DFT results

## Ti$_{8}$Ru$_{3}$Pd in P4/mmm
DFT (PBEsol) results
bulk modulus: 172 GPa